DFT results

crystal & space group & theory & remark & result \\
\hline
TaTl3Se4 & I-43m & vdW-DF-cx & - & cell volume (16 atoms) 479.4 Å³; volume per atom 29.96 Å³ \\
Li6TeS2 & I4/mmm & HSEsol & - & cell volume (Z = 2) 310.0 Å³ \\
InAl3BAs5 & R3m & r2SCAN+D3(BJ)-ATM & - & unit cell volume (hexagonal axes) 658.4 Å³; number of atoms in the cell 30; volume per atom 21.95 Å³ \\
SnLa4Ge3 & Cm & HSE12s & - & unit cell volume 453.1 Å³; number of atoms in the cell 16; volume per atom 28.32 Å³ \\
rhombohedral CsGeBr3 & R3m & PBE+D3 & - & conventional cell volume (hexagonal axes) 523.8 Å³; number of atoms in the cell 15 \\
Al2Cu2MgBa & P-3m1 & PET-MAD-S 1.6 (machine-learned potential) & - & unit cell volume 128.3 Å³; number of atoms in the cell 6 \\
In2Ba & P4/nmm & r²SCAN & - & unit cell volume (Z = 2) 208.2 Å³ \\
Au6CSi2 & P-62m & PET-OMat-S (machine-learned potential) & - & cell volume V (9 atoms) 156.7 Å³ \\
Hf3N2 & R3m & GGA-PBEsol & - & cell volume V (hexagonal axes, 15 atoms) 204.3 Å³ \\
V3TiO6 & R3 & GGA-PBEsol & doubtful & unit cell volume (hexagonal axes, 30 atoms) 287.4 Å³; volume per atom 9.579 Å³ \\
Nb6Zr20CaN27 & C2/m & r²SCAN & - & volume of the conventional unit cell 1271 Å³; number of atoms in the cell 108 \\
SnRhNb half-Heusler & - & r²SCAN & - & unit cell volume 234.7 Å³; number of formula units Z 4; volume per atom 19.56 Å³ \\
Mg2Cd3Te5 & R3m & r²SCAN & - & unit cell volume (hexagonal axes) 1039 Å³; number of atoms in the cell 30; volume per atom 34.64 Å³ \\
GaCu2O4 & I4_1/amd & r²SCAN & - & cell volume V (28 atoms) 282.0 Å³ \\
Ru2FeB & P-6m2 & r²SCAN & - & unit cell volume (4 atoms) 46.84 Å³ \\
InGaAsN & P3m1 & PET-OMat-S (machine-learned potential) & - & cell volume V (12 atoms) 236.6 Å³; volume per atom 19.72 Å³ \\